First-principles data

At the r²SCAN+U level, CeAl2CmO6 (Imm2) shows a shortest Al–O distance of 1.90 Å, a Cm–O nearest-neighbor distance of 2.38 Å and a shortest Ce–O distance of 2.39 Å. According to r²SCAN+rVV10, C10H20MgO12 (P-1) has an elastic tensor component C11 of 41.8 GPa, an elastic tensor component C12 of 26.4 GPa, an elastic tensor component C13 of 28.4 GPa, an elastic tensor component C22 of 37.9 GPa, an elastic tensor component C23 of 23.8 GPa and an elastic tensor component C33 of 35.3 GPa. At the r²SCAN+rVV10 level, Y5Sb2P (Pnma) shows a Vzz(Sb) of -6.62 ×10²¹ V/m², an asymmetry parameter η of the Sb EFG tensor of 0.49, a magnitude of CQ(Sb) of 86.9 MHz, a highest-frequency Sb NQR line of 25.0 MHz, a Vzz(P) of 2.26 ×10²¹ V/m² and an asymmetry parameter η of the P EFG tensor of 0.37. At the HSE06 level, the (010) facet of Mg3SSe2 (Cc) (18.6 Å slab) shows a specific surface energy of 0.5 J/m^2. According to r2SCAN, V3MoS6 (vanadium molybdenum sulfide) (P6322) has a Vzz(Mo) of 7.68 ×10²¹ V/m², an asymmetry parameter η of the Mo EFG tensor of 0.96, a magnitude of CQ(Mo) of 4.09 MHz, a highest-frequency Mo NQR line of 1.09 MHz, a Vzz(S) of 1.90 ×10²¹ V/m² and an asymmetry parameter η of the S EFG tensor of 0.31. According to HSE06, TbMgInCl6 (terbium magnesium indium chloride) (P-31c) (remark: 4f levels left out) has a calculated smallest direct gap of 4.47 eV. According to r²SCAN+rVV10, NbAs(001) [I41md]/NbPd3(001) [I4/mmm] has a shortest film–substrate distance of 2.51 Å. At the OFR2 level, HfTiZr2Ta4Ge4 (P4mm) (-2% uniaxial strain along [100]) shows a DOS near EF (about ±0.4 eV) of 0.527 states/eV per atom. According to r2SCAN, Mg4Pd3As (magnesium palladium arsenide) (R-3m) has a 400–700 nm absorption cross section per volume of a sphere in water in the small-particle limit of 22 μm²/μm³ and a 700–1350 nm absorption cross section per volume of a sphere in water in the small-particle limit of 5.5 μm²/μm³. At the HSE06 + spin-orbit coupling level, electrons in NaCdAs (Pnma) shows an absolute Seebeck coefficient S(T = 600 K) at doping level N = 1e+18 cm⁻³ of -137 μV/K and an absolute Seebeck coefficient S(T = 600 K) at doping level N = 1e+19 cm⁻³ of -71 μV/K. At the r²SCAN+rVV10 level, FeTaSe3 (P21/m) shows a volume dependence of the magnetic moment, ∂ln m/∂ln V of 0.37. According to r²SCAN+U and PBEsol+U, V4SiSe4S4 (F-43m) (remark: signs depend on the cell's orientation) has a piezoelectric charge constant (d14) of 2.5 pC/N, a piezoelectric charge constant (d16) of 1.0 pC/N, a piezoelectric charge constant (d21) of 1.5 pC/N, a piezoelectric charge constant (d22) of -0.2 pC/N, a piezoelectric charge constant (d23) of -0.9 pC/N and a piezoelectric charge constant (d25) of 2.9 pC/N. According to r2SCAN, CrTa17N9 (Cm) has a ρ of 15.16 g/cm3, a signed distance to the hull of all other phases (positive above) of 67 meV/atom and an atomisation energy per atom of 7.69 eV per atom. According to PBEsol, the (11-20) surface of Rb2K2CdP2 (R-3m) (5.8 Å film) has an E_vac − E_CBM of 1.4 eV. At the rVV10 level, ZrMo2Se4Te2 (Cm) shows a DOS near EF (about ±0.2 eV) of 0.539 states/eV per atom. At the PET-OMat-S (machine-learned potential) level, Hf substituting for Ta (Hf_Ta) in ScTaRuFe intermetallic (F-43m) (1 out of 8) shows an energy of substitution of -0.4 eV. At the r2SCAN level, Sn2O(CO3) (P212121) shows an energy above the hull (EAH) of 220 meV/atom, an atomisation energy per atom of 5.03 eV per atom, a ρ of 4.53 g/cm3 and a DFT+SOC formation energy of -1.375 eV per atom. At the r²SCAN+rVV10 with HSE06 band edges level, interstitial Hf in HfI4 (C2/c) (remark: further charges may be stable) shows a no. of unpaired electrons for defect charge +4 of 0.00, a no. of unpaired electrons for defect charge +3 of 1, a no. of unpaired electrons for defect charge +1 of 1 and a no. of unpaired electrons for defect charge -1 of 1. At the r2SCAN level, BaLaMg4Pt2 (Amm2) shows a B0 of 50 GPa. According to PBEsol, MgHg2S3 (magnesium mercury sulfide) (Cmc21) has a lowest q = 0 optical phonon frequency ν_opt (minus sign if imaginary) of 26.96 1/cm. At the HSE06 level, AgSbOS (P21) shows a calculated smallest direct gap of 1.98 eV, a calculated Eg (with SOC) of 1.39 eV and a calculated spin-orbit-corrected direct band-gap energy of 1.95 eV. According to r2SCAN, Ti4Cu3Zn2 (C2/m) has a volume dependence of the magnetic moment, ∂ln m/∂ln V of 1.23 and a bulk modulus of 124 GPa. According to r2SCAN, KGaMo2O8 (potassium gallium molybdenum oxide) (C2/c) has an energy offset between the first and second valence bands of 0.00 eV. According to r2SCAN, NiMn2Te4 (nickel manganese telluride) (Fd-3m) has a volume dependence of the magnetic moment, ∂ln m/∂ln V of 0.96 and a bulk modulus of 51.4 GPa.